DFT results

At the r2SCAN+rVV10 level, Cs2ZrBr4Cl2 (C2/m) shows a number of electrons in occupied 5p states per Cs atom of 6.0, a normalized first moment of the occupied Cs 5p projected density of states about the VBM of -6.43 eV, a number of electrons in occupied 4d states per Zr atom of 2.5, a number of electrons in occupied 4p states per Br atom of 5.5, a normalized first moment of the occupied Br 4p projected density of states about the VBM of -1.23 eV and a number of electrons in occupied 3p states per Cl atom of 5.5.
At the r²SCAN level, Ba2MnCo3Sb4 (C222) (remark: doubtful: it relaxed to a cell whose proportions differ from the given one's by over 8%) shows a computed energy gap of 0.00 eV.
According to r2SCAN shifted to the HSE06 gap, RbPuO4 (P21/c) has an index of refraction at 589 nm along a principal axis tilted 24° from a of 2.09, a refractive index for 589 nm light polarised parallel to the b-axis of 2.18 and a n (λ = 589 nm, E at 25° to c) of 2.22.
At the r2SCAN with HSE06 band edges level, a native phosphorus interstitial in wurtzite boron phosphide shows a ZPL of the conduction-band-to-defect transition (initial charge state 0) of 0.86 eV, a reorganization energy for electron capture by the q = 0 defect of 0.59 eV, a mean phonon energy ħω for electron capture at q = 0 of 36 meV, a lower bound on the Huang–Rhys factor S for electron capture in charge state 0 of 16.3 and a classical electron capture barrier ΔE_b (initial charge 0) of 0.03 eV.
According to r2SCAN+rVV10, SrCu2Sb2 (P4/nmm) has a magnetization M of 0.00 μB/atom.
According to r²SCAN, B3P2Sb (P3m1) (under biaxial strain of -0.75% in the (0001) plane) has a cell volume per atom of 13.6 Å3/atom.
At the GW (G₀W₀@r2SCAN) level, BaGeTeO6 (P-6c2) shows a computed smallest direct band-gap energy E_g,dir of 6.17 eV, a quasiparticle renormalization factor Z at the VBM of 0.78, a quasiparticle renormalization factor Z at the CBM of 0.84, a computed electronic band gap E_g with SOC included of 5.86 eV and a computed SOC-corrected minimum direct gap of 6.16 eV.
According to r2SCAN-L, a neutral nitrogen interstitial in HfZr5C5 (P-1) (cell size N_atoms = 33) has a DOS within ~0.4 eV of E_F of 0.248 states/eV per atom.
At the r2SCAN+rVV10 level, CuC2NH2Br (P-1) shows a m_h at 2° to [100] of 1.7 m₀, a hole mass along an axis tilted 12° from [111] of 4.7 m₀ and a hole mass along an axis tilted 8° from [01−1] of 27 m₀.
At the AM05 level, a neutral Rh interstitial in ZrRhAs (F-43m) (24-atom cell) shows a net spin magnetic moment per cell of 1 μ_B and a largest on-site spin moment of 0.451 μ_B.
According to r²SCAN, Rb4Li2BiSb (Amm2) (+3% [001] uniaxial strain) has a lowest Γ-point phonon frequency excluding acoustic modes (imaginary reported as negative) of 43.10 1/cm.
According to r2SCAN+rVV10, Hf0.53Al0.27Si0.2O1.86 glass (remark: a learned potential made the glass) has a mean Born effective charge (BEC) on aluminum atoms of 2.93 e, a mean Born effective charge (BEC) on hafnium atoms of 4.71 e, a mean Born effective charge (BEC) on oxygen atoms of -2.13 e and a mean Born effective charge (BEC) on silicon atoms of 3.43 e.
According to r2SCAN+rVV10, C16H17ClO (P-1) has a number of electrons in occupied 3p states per Cl atom of 5.1 and a normalized first moment of the occupied Cl 3p projected density of states about the VBM of -3.54 eV.
According to r2SCAN+D3(BJ), HfW2Se8 (P-3m1) has a cell volume per atom of 28.7 Å3/atom.
According to PBEsol, Pd6CuIn2 (C2/m) has a cell volume per atom of 15.3 Å3/atom.
At the r²SCAN level, ScPt3Ga3 (R-3) shows a stiffness matrix element C15 of -3.9 GPa.
At the r²SCAN level, CsRb2TcO4 (I-4) (remark: without LO-TO splitting) shows a maximum zone-center phonon frequency (no LO-TO splitting) of 799 1/cm.
At the r²SCAN level, AgCu2F6 (P21/c) shows a CBM effective mass of 11.00 m₀.
According to r²SCAN, V3WMo3 (P21/m) has a L* of 81, a colour parameter a* of 0.00, a CIE b* of 2 and a chroma C* of 2.
According to HSE06 with spin–orbit coupling, valence-band holes in Ba5TeSe4 (Immm) has a maximum PF/τ at 300 K of 7.2 ×10¹⁰ W/(m K² s), a maximum PF/τ at 600 K of 20 ×10¹⁰ W/(m K² s) and a maximum PF/τ at 900 K of 30 ×10¹⁰ W/(m K² s).
At the r²SCAN level, CaFe2AsP (I4mm) shows a G of 31.5 GPa, an elastic modulus of 80.7 GPa, a Poisson ratio (ν) of 0.28, a mass density of 4.93 g cm⁻³, a B of 57.7 GPa and a universal anisotropy factor A_U of 1.3.
At the r2SCAN+rVV10 with HSE06 band edges level, the orthorhombic GeSe (100)/tetragonal Li2CN2 (101) interface shows a hole barrier from the film into the substrate of 0.61 eV and an electron barrier from the substrate into the film of -2.97 eV.
According to r2SCAN+rVV10, Fr2Ag2HfSe4 (C222) has an electric field gradient V_zz at Se of 10.9 ×10²¹ V/m² and an EFG asymmetry parameter η at the Se site of 0.70.
At the r2SCAN+U level, CsPu3O9 (P-1) shows an E_form of -2.66 eV atom⁻¹.
At the r²SCAN level, RhIr2Cu (C2/m) shows a cell volume per atom of 13.5 Å3/atom.
According to r²SCAN, rock-salt LaO (Fm-3m) (-1.5% biaxial strain in the (001) plane) has a DOS within ~0.2 eV of E_F of 0.488 states/eV per atom, a mean Fermi speed of 7.234 10⁵ m/s, a polarization-averaged intraband plasma energy of 6.781 eV, a basal-plane Drude plasma energy ħω_p of 6.819 eV, a c-axis Drude plasma frequency of 6.703 eV and an orientationally averaged ρλ figure of merit of 8.629 10⁻¹⁶ Ω m².
According to r²SCAN, Ba2PdHfO6 (Fm-3m) has a number of electrons in occupied 2p states per O atom of 5.1 and a normalized first moment of the occupied O 2p projected density of states about the VBM of -2.14 eV.
According to r²SCAN, NbPt8Al2 (C2/m) has an absorptive part of the interband relative permittivity at 0.5 eV of 87, an absorptive part of the interband relative permittivity at 0.75 eV of 47, an absorptive part of the interband relative permittivity at 1 eV of 35, an absorptive part of the interband relative permittivity at 1.25 eV of 31, an absorptive part of the interband relative permittivity at 1.5 eV of 29 and an absorptive part of the interband relative permittivity at 2 eV of 33.
At the r²SCAN level, YNi2Al3 (Cmcm) shows a reflection dip wavelength λ_dip of 550 nm and a reflectance at the dip of 45 %.
According to HSE06, CdS (I4/m) has a computed energy gap of 2.31 eV. In the lab, CdS (P63mc) shows a band gap of 2.42 eV (bulk).
According to r2SCAN+U, a (110)-oriented surface of nickel aluminate (P4122) (half a plane of Al termination above Ni2Al2O6) has an E_surf of 1.51 J/m².
At the WC level, MgZr3Ir2NiAl2 (Amm2) shows a DOS within ~0.2 eV of E_F of 0.656 states/eV per atom.